Simulation summary

Within r²SCAN+U, the (201̄) face of tricalcium divanadate (No. 12) is found to have a γ_surf of 0.70 J/m^2. ordered Cd₀.₂₅Hg₀.₂₅Zn₀.₅Se (No. 156) was studied in Stillinger-Weber (force field), where its lowest ω_opt(Γ) (< 0 if imaginary) equals 41.20 cm^-1. Within r²SCAN, Zr₄RuAlN₂ (zirconium ruthenium aluminum nitride) (No. 187) is found to have a density ρ of 6.873 g/cm³, an average nearest-neighbor distance of 2.424 Å, a unit-cell edge length a of 3.217 Å, a length of lattice vector c of 14.05 Å and an avg. NN distance at the Zr site (3 neighbors) of 2.275 Å. Within r²SCAN, CaPdSeO₆ (No. 149) (at a temperature of 300 K) is found to have a phonon thermal conductivity of 15 W m⁻¹ K⁻¹, an isotope-pure lattice thermal conductivity (LTC) of 16 W m⁻¹ K⁻¹, a lattice thermal conductivity at a crystallite size of 100 nm of 9.7 W m⁻¹ K⁻¹, a lattice thermal diffusivity (D_lat) of 6.3 mm²/s, a C_V of 2.45 MJ/(m³ K) and a specific-heat-weighted anharmonic phonon linewidth in percent of frequency of 0.68. Within r²SCAN, Hf2ZrC3 (P-3m1) is found to have a compression modulus of 240 GPa. Within r²SCAN+U, Bi₆VO₈(PO₄)₂ (No. 5) is found to have an average Bi Bader charge of 2.02 e, an average V Bader charge of 2.24 e, an average P Bader charge of 3.85 e and an average O Bader charge of -1.38 e. BaSnSiS4 (P21/m) was studied in r²SCAN and r²SCAN+rVV10 (remark: has imaginary modes), where its optical permittivity ε_opt equals 5.95, its index of refraction equals 2.44, its n_max − n_min equals 0.079, its below-gap reflectance equals 0.175, its high-frequency polarizability α_∞ equals 26.0 Å³ per formula unit and its highest polar longitudinal optical phonon frequency equals 569 cm^-1. Cmcm strontium pyrotantalate (010) on top of P4/nmm Bi₂OS₂(001) was studied in r²SCAN+rVV10 with HSE06 band edges, where its valence band offset E_v(Sr₂Ta₂O₇) − E_v(Bi₂OS₂) equals -2.49 eV and its conduction band offset E_c(Sr₂Ta₂O₇) − E_c(Bi₂OS₂) equals 0.933 eV. Within rev-vdW-DF2, phosphorus at the silicon position (P_{Si}) in HfSiC₂ (No. 115) (substitution level 1/8) is found to have a calculated HOMO-LUMO gap of 0.000 eV. Within PET-OMAD-S+D3(BJ) (machine-learned potential), a 2D sheet of TiSn₄S₅Se₅ (No. 8) (1L) is found to have a cleavage energy of 0.57 J/m^2. Within SevenNet-l3i5 (machine-learned potential), Sc₄Bi₃S (scandium bismuth sulfide) (No. 65) is found to have an arithmetic mean of the Voigt and Reuss shear moduli of 26.14 GPa, a modulus of elasticity (Hill average) of 70.48 GPa, a ν (Hill average) of 0.348, a polycrystalline longitudinal sound velocity of 4.024 km/s, a transverse sound velocity v_t of the polycrystalline aggregate of 1.942 km/s and a Debye temperature from elastic constants of 221.9 K. ordered MgS₀.₈Te₀.₂ (No. 119) was studied in r²SCAN, where its mean atomic volume equals 24.6 Å³/atom.